1. wurtzite zinc(II) sulfide: DFT (PBE) unit cell volume 81.04 Å³, number of atoms in the cell 4
2. Ni2HfTiO6 (R3, #146): CHGNet 0.3.0 (machine-learned potential) unit cell volume (hexagonal axes) 328.3 Å³, number of formula units Z 3
3. Cu2Cd2N (P4/mmm, #123): DFT (LDA) unit cell volume (Z = 1) 73.97 Å³
4. Rb2AuF (R-3m, #166): vdW-DF2 unit cell volume (hexagonal axes) 389.4 Å³, number of atoms in the cell 12
5. TaNbO5 (I4mm, #107): PW91 unit cell volume (14 atoms) 268.4 Å³, volume per atom 19.17 Å³
6. antiperovskite Ca3SnO: DFT (PBEsol) unit cell volume (Z = 1) 109.4 Å³, volume per atom 21.88 Å³
7. SrCaMgIn7 (P-4m2, #115): DFT (r2SCAN) unit cell volume 560.3 Å³, number of formula units Z 2
8. Ba3SnS4 (P4/mmm, #123): DFT (r2SCAN) unit cell volume 249.6 Å³, number of formula units Z 1